Simulation summary

According to r2SCAN+U, BaTbMn2O6 (Cmmm) (remark: 4f moments left out) has a d ln μ/d ln V of the magnetic moment μ of 0.50 and a bulk modulus −V(∂P/∂V) of 176 GPa.
At the r²SCAN level, Pd4FeW (#123) shows a d ln μ/d ln V of the magnetic moment μ of 0.21 and a bulk modulus −V(∂P/∂V) of 200 GPa.